Simulation summary

With r²SCAN, we obtain for Hf₂ZrSn (Cmcm) a V_zz(Zr) of -7.31 ×10²¹ V/m², an EFG asymmetry (Zr) of 0.04, an absolute value of the nuclear quadrupole coupling constant of zirconium of 31.1 MHz, a highest zero-field quadrupole resonance frequency of the Zr nuclei of 9.33 MHz, a V_zz(Sn) of -3.84 ×10²¹ V/m² and an EFG asymmetry (Sn) of 0.17.
With r²SCAN, we obtain for SrSnSiS₄ (P2₁/m) a V_zz(Si) of 1.73 ×10²¹ V/m² and an EFG asymmetry (Si) of 0.91.
Calculations on Sr₂Zn₇In (P-4m2) with r²SCAN yield a V_zz(Sr) of 1.87 ×10²¹ V/m², an EFG asymmetry (Sr) of 0.25, an absolute value of the nuclear quadrupole coupling constant of strontium of 13.8 MHz, a highest zero-field quadrupole resonance frequency of the Sr nuclei of 2.28 MHz, a V_zz(In) of -6.59 ×10²¹ V/m² and an EFG asymmetry (In) of 0.00.
With r²SCAN, we obtain for SrCuF6 (P-1) a V_zz(Sr) of 3.96 ×10²¹ V/m², an EFG asymmetry (Sr) of 0.72, an absolute value of the nuclear quadrupole coupling constant of strontium of 29.2 MHz, a highest zero-field quadrupole resonance frequency of the Sr nuclei of 4.65 MHz, a V_zz(Cu) of -13.3 ×10²¹ V/m² and an EFG asymmetry (Cu) of 0.15.
With r²SCAN, we obtain for Na2C2 (Immm) a V_zz(Na) of -0.35 ×10²¹ V/m², an EFG asymmetry (Na) of 0.34, an absolute value of the nuclear quadrupole coupling constant of sodium of 0.883 MHz, a highest zero-field quadrupole resonance frequency of the Na nuclei of 0.450 MHz, a V_zz(C) of -6.70 ×10²¹ V/m² and an EFG asymmetry (C) of 0.02.
Calculations on SrPt₂ZnAl (I-4m2) with r²SCAN yield a V_zz(Sr) of 5.26 ×10²¹ V/m², an EFG asymmetry (Sr) of 0.00, an absolute value of the nuclear quadrupole coupling constant of strontium of 38.8 MHz, a highest zero-field quadrupole resonance frequency of the Sr nuclei of 6.46 MHz, a V_zz(Zn) of 1.91 ×10²¹ V/m² and an EFG asymmetry (Zn) of 0.00.
Calculations on NaGd₂CuS₄ (Cmcm) with r²SCAN yield a V_zz(Na) of 0.33 ×10²¹ V/m², an EFG asymmetry (Na) of 0.56, an absolute value of the nuclear quadrupole coupling constant of sodium of 0.834 MHz, a highest zero-field quadrupole resonance frequency of the Na nuclei of 0.438 MHz, a V_zz(Gd) of -1.82 ×10²¹ V/m² and an EFG asymmetry (Gd) of 0.27.
With r2SCAN+rVV10, we obtain for CsLiPu₂S₄ (Cmcm) a V_zz(Cs) of -4.68 ×10²¹ V/m², an EFG asymmetry (Cs) of 0.69, an absolute value of the nuclear quadrupole coupling constant of cesium of 0.388 MHz, a highest zero-field quadrupole resonance frequency of the Cs nuclei of 0.079 MHz, a V_zz(Li) of -0.072 ×10²¹ V/m² and an EFG asymmetry (Li) of 0.50.
Calculations on Zr3Te (I-4) with r²SCAN yield a V_zz(Te) of 5.37 ×10²¹ V/m² and an EFG asymmetry (Te) of 0.80.
Calculations on FrLaMnSe₃ (Cmcm) with r2SCAN+rVV10 yield a V_zz(Mn) of -3.82 ×10²¹ V/m², an EFG asymmetry (Mn) of 0.36, an absolute value of the nuclear quadrupole coupling constant of manganese of 30.5 MHz and a highest zero-field quadrupole resonance frequency of the Mn nuclei of 8.93 MHz.
Calculations on beta-Ni2As2O7 (C2/m) with r2SCAN+U yield a V_zz(Ni) of 0.88 ×10²¹ V/m², an EFG asymmetry (Ni) of 0.37, an absolute value of the nuclear quadrupole coupling constant of nickel of 3.46 MHz, a highest zero-field quadrupole resonance frequency of the Ni nuclei of 1.77 MHz, a V_zz(As) of 15.7 ×10²¹ V/m² and an EFG asymmetry (As) of 0.11.
Calculations on BaTaRuAs2 (I-4m2) with r²SCAN yield a V_zz(Ba) of -9.05 ×10²¹ V/m², an EFG asymmetry (Ba) of 0.00, an absolute value of the nuclear quadrupole coupling constant of barium of 51.7 MHz, a highest zero-field quadrupole resonance frequency of the Ba nuclei of 25.8 MHz, a V_zz(Ta) of 20.7 ×10²¹ V/m² and an EFG asymmetry (Ta) of 0.00.
With r²SCAN, we obtain for KSrVO₄ (Pnma) a V_zz(K) of -1.28 ×10²¹ V/m², an EFG asymmetry (K) of 0.65, an absolute value of the nuclear quadrupole coupling constant of potassium of 1.87 MHz, a highest zero-field quadrupole resonance frequency of the K nuclei of 0.997 MHz, a V_zz(Sr) of -6.73 ×10²¹ V/m² and an EFG asymmetry (Sr) of 0.97.
With r2SCAN+U, we obtain for Cs₂CoF₄ (I4/mmm) a V_zz(Cs) of 1.98 ×10²¹ V/m², an EFG asymmetry (Cs) of 0.05, an absolute value of the nuclear quadrupole coupling constant of cesium of 0.164 MHz, a highest zero-field quadrupole resonance frequency of the Cs nuclei of 0.035 MHz, a V_zz(Co) of 8.92 ×10²¹ V/m² and an EFG asymmetry (Co) of 0.39.
Calculations on Ca₂RuZnN (P4/mmm) with r²SCAN yield a V_zz(N) of -4.73 ×10²¹ V/m², an EFG asymmetry (N) of 0.00, an absolute value of the nuclear quadrupole coupling constant of nitrogen of 2.34 MHz and a highest zero-field quadrupole resonance frequency of the N nuclei of 1.75 MHz.
Calculations on ScMgZrIn (Pmmm) with r²SCAN yield a V_zz(Sc) of 2.30 ×10²¹ V/m², an EFG asymmetry (Sc) of 0.55, an absolute value of the nuclear quadrupole coupling constant of scandium of 12.2 MHz, a highest zero-field quadrupole resonance frequency of the Sc nuclei of 2.53 MHz, a V_zz(Mg) of -1.49 ×10²¹ V/m² and an EFG asymmetry (Mg) of 0.56.
With r2SCAN+rVV10, we obtain for ScSb₃Te₆ (R-3m) a V_zz(Sc) of -0.35 ×10²¹ V/m², an EFG asymmetry (Sc) of 0.00, an absolute value of the nuclear quadrupole coupling constant of scandium of 1.84 MHz, a highest zero-field quadrupole resonance frequency of the Sc nuclei of 0.393 MHz, a V_zz(Sb) of -2.68 ×10²¹ V/m² and an EFG asymmetry (Sb) of 0.86.
Calculations on Co₂NiZnN (P4/mmm) with r²SCAN yield a V_zz(Co) of -3.06 ×10²¹ V/m², an EFG asymmetry (Co) of 0.76, an absolute value of the nuclear quadrupole coupling constant of cobalt of 31.1 MHz, a highest zero-field quadrupole resonance frequency of the Co nuclei of 6.25 MHz, a V_zz(Ni) of 3.46 ×10²¹ V/m² and an EFG asymmetry (Ni) of 0.00.
With r²SCAN, we obtain for RbNa₂PO₄ (I-42m) a V_zz(Rb) of -1.71 ×10²¹ V/m², an EFG asymmetry (Rb) of 0.00, an absolute value of the nuclear quadrupole coupling constant of rubidium of 5.51 MHz, a highest zero-field quadrupole resonance frequency of the Rb nuclei of 2.76 MHz, a V_zz(Na) of 1.63 ×10²¹ V/m² and an EFG asymmetry (Na) of 0.00.
With r2SCAN+rVV10, we obtain for CsK₂LiI₄ (Cmcm) a V_zz(Cs) of -0.99 ×10²¹ V/m², an EFG asymmetry (Cs) of 0.33, an absolute value of the nuclear quadrupole coupling constant of cesium of 0.082 MHz, a highest zero-field quadrupole resonance frequency of the Cs nuclei of 0.017 MHz, a V_zz(K) of 0.40 ×10²¹ V/m² and an EFG asymmetry (K) of 0.24.
Calculations on YZrAu (P2₁/m) with r²SCAN yield a V_zz(Y) of 4.38 ×10²¹ V/m², an EFG asymmetry (Y) of 0.27, a V_zz(Zr) of 7.49 ×10²¹ V/m², an EFG asymmetry (Zr) of 0.20, an absolute value of the nuclear quadrupole coupling constant of zirconium of 31.9 MHz and a highest zero-field quadrupole resonance frequency of the Zr nuclei of 9.48 MHz.
Calculations on C₂H₁₂Cl₄N₄O₂OsS₂ (P-4) with r2SCAN+rVV10 yield a V_zz(O) of -12.6 ×10²¹ V/m², an EFG asymmetry (O) of 0.90, an absolute value of the nuclear quadrupole coupling constant of oxygen of 7.78 MHz and a highest zero-field quadrupole resonance frequency of the O nuclei of 2.09 MHz.
Calculations on AgInGa₆ (Pmm2) with r²SCAN yield a V_zz(Ag) of -1.63 ×10²¹ V/m², an EFG asymmetry (Ag) of 0.37, a V_zz(In) of 3.62 ×10²¹ V/m², an EFG asymmetry (In) of 0.55, an absolute value of the nuclear quadrupole coupling constant of indium of 67.6 MHz and a highest zero-field quadrupole resonance frequency of the In nuclei of 11.0 MHz.
Calculations on Y₆Si₂SbSe₃ (C2/m) with r2SCAN+rVV10 yield a V_zz(Si) of 0.25 ×10²¹ V/m², an EFG asymmetry (Si) of 0.36, a V_zz(Sb) of 1.73 ×10²¹ V/m², an EFG asymmetry (Sb) of 0.01, an absolute value of the nuclear quadrupole coupling constant of antimony of 22.7 MHz and a highest zero-field quadrupole resonance frequency of the Sb nuclei of 6.81 MHz.
Calculations on CoPtTaO₆ (P4₂nm) with r2SCAN+U yield a V_zz(Co) of -1.95 ×10²¹ V/m², an EFG asymmetry (Co) of 0.97, an absolute value of the nuclear quadrupole coupling constant of cobalt of 19.8 MHz, a highest zero-field quadrupole resonance frequency of the Co nuclei of 3.82 MHz, a V_zz(Ta) of -10.6 ×10²¹ V/m² and an EFG asymmetry (Ta) of 0.37.
Calculations on ErCuAl (P-62m) with r²SCAN yield a V_zz(Al) of 0.60 ×10²¹ V/m², an EFG asymmetry (Al) of 0.00, an absolute value of the nuclear quadrupole coupling constant of aluminum of 2.13 MHz and a highest zero-field quadrupole resonance frequency of the Al nuclei of 0.640 MHz.
Calculations on Sr₂Zn₃AlSi₄ (P-4m2) with r²SCAN yield a V_zz(Sr) of 1.82 ×10²¹ V/m², an EFG asymmetry (Sr) of 0.17, an absolute value of the nuclear quadrupole coupling constant of strontium of 13.4 MHz, a highest zero-field quadrupole resonance frequency of the Sr nuclei of 2.23 MHz, a V_zz(Al) of -1.35 ×10²¹ V/m² and an EFG asymmetry (Al) of 0.00.
With r²SCAN, we obtain for SrMgCo₂Ge₂ (P-3m1) a V_zz(Sr) of -3.19 ×10²¹ V/m², an EFG asymmetry (Sr) of 0.20, an absolute value of the nuclear quadrupole coupling constant of strontium of 23.5 MHz, a highest zero-field quadrupole resonance frequency of the Sr nuclei of 3.91 MHz, a V_zz(Mg) of 1.64 ×10²¹ V/m² and an EFG asymmetry (Mg) of 0.19.
With r2SCAN+rVV10, we obtain for Sr₂InPbP (P2₁/m) a V_zz(In) of 22.1 ×10²¹ V/m², an EFG asymmetry (In) of 0.29, an absolute value of the nuclear quadrupole coupling constant of indium of 413 MHz, a highest zero-field quadrupole resonance frequency of the In nuclei of 68.4 MHz, a V_zz(Pb) of -20.5 ×10²¹ V/m² and an EFG asymmetry (Pb) of 0.04.
Calculations on TlAgCeCl6 (P-31c) with r2SCAN+rVV10 yield a V_zz(Tl) of -1.70 ×10²¹ V/m², an EFG asymmetry (Tl) of 0.00, a V_zz(Ag) of 0.77 ×10²¹ V/m², an EFG asymmetry (Ag) of 0.00, a V_zz(Cl) of -4.59 ×10²¹ V/m² and an EFG asymmetry (Cl) of 0.44.
Calculations on Y₂ScTe₂ (P4/mbm) with r2SCAN+rVV10 yield a V_zz(Y) of -3.95 ×10²¹ V/m², an EFG asymmetry (Y) of 0.38, a V_zz(Sc) of -3.95 ×10²¹ V/m², an EFG asymmetry (Sc) of 0.00, an absolute value of the nuclear quadrupole coupling constant of scandium of 21.0 MHz and a highest zero-field quadrupole resonance frequency of the Sc nuclei of 4.50 MHz.
Calculations on YAuBi₂ (P4/nmm) with r2SCAN+rVV10 yield a V_zz(Y) of -1.30 ×10²¹ V/m² and an EFG asymmetry (Y) of 0.00.